Computed values

A phosphorus-on-aluminum antisite in ordered Ga$_{0.5}$Al$_{0.5}$P in P-4m2, no. 115 was studied in r2SCAN with HSE06 band edges, where its free-to-bound emission linewidth at 300 K (hole capture in charge state +1) equals 0.31 eV.